First-principles data

formula & space group & theory & result \\
\hline
CN₅V₇W & Amm2 & DFT (PBE) & cell volume 279.8 Å³; number of atoms in the cell 28; volume per atom 9.994 Å³ \\
MoO₇TeZn₂ & P2₁ & vdW-DF3-opt2 & cell volume 311.5 Å³; number of atoms in the cell 22 \\
NaSSeY & R3m & r2SCAN meta-GGA & unit cell volume (hexagonal axes, 12 atoms) 289.1 Å³ \\
Ge₂Pt₃Si₂Zr & Pm & r2SCAN meta-GGA & unit cell volume (Z = 1) 136.4 Å³ \\
Ag₆AlCo & P4/mmm & MACE-MPA-0 (machine-learned potential) & cell volume 133.8 Å³; number of atoms in the cell 8 \\
Fe₆Ni₅Rh & Cmmm & r2SCAN meta-GGA & cell volume V 276.7 Å³; number of atoms in the cell 24; volume per atom 11.53 Å³ \\
Hf₃N₂ & C2/m & r2SCAN meta-GGA & unit cell volume 277.6 Å³; number of atoms in the cell 20; volume per atom 13.88 Å³ \\
AsGaIn₃N₂Sb & Cm & HSE06 hybrid DFT & cell volume V 334.6 Å³; number of formula units Z 2 \\